At the Boltzmann transport with scattering in proportion to the density of states (r2SCAN's bands fitted to HSE06's, with spin-orbit coupling) level, CuBO2 in R-3m (temperature: 600, bands: hse06, doping: 21) shows a Seebeck coefficient α with DOS-proportional scattering at an n-type doping level of 10²¹ cm⁻³ and 600 K of -60 μV/K and a thermopower at 600 K for hole doping of 10²¹ cm⁻³ in the DOS scattering model of 220 μV/K.